DFT results

crystal, symmetry, functional, result
CuCrP2S6 (CCPS), "P2_1/c, No. 14", r²SCAN+rVV10, hole effective mass along the b axis 1.2 m_e; hole effective mass along the a axis 2.0 m_e; effective mass of holes along c* 33 m_e
BaAg2Pa2S7, "I4/mmm, No. 139", r²SCAN+rVV10, "mh (∥ ab) 0.40 m_e; c-axis hole mass mh,c 8.1 m_e"